- perovskite lanthanum yttrium oxide, site: Y: PBEsol, at the ground state's structure estimated energy separation from the Ce³⁺ 5d state to the conduction band minimum 0.79 eV
- Ba3SrSb2O9 (#2): r²SCAN+U, at the ground state's structure estimated energy separation from the Ce³⁺ 5d state to the conduction band minimum -0.30 eV
- Cs2NaYH6 (#225): PBEsol, at the ground state's structure estimated energy separation from the Ce³⁺ 5d state to the conduction band minimum 0.91 eV
- SrHCl (strontium hydride chloride) (#129): PBEsol, at the ground state's structure estimated energy separation from the Ce³⁺ 5d state to the conduction band minimum 0.61 eV
- Y2Si3O3N4 (#4): r²SCAN+U, at the ground state's structure estimated energy separation from the Ce³⁺ 5d state to the conduction band minimum 0.68 eV
- Li16BaLa7Al7SiO32 (I-4): PBEsol, at the ground state's structure estimated energy separation from the Ce³⁺ 5d state to the conduction band minimum 0.68 eV